Compound  Symmetry  Case  Theory  Calculated E_g [eV]
SrCaPb  Pnma, no. 62  -  HSE06  0.63
Pt₂Ga₃  P3̄m1, no. 164  on the lattice of Pt2Al3  LDA  0.00